{"formula": "InAt3", "sg": "C2/m", "xc": "LDA", "volume of the unit cell (16 atoms) [Å³]": 651.3}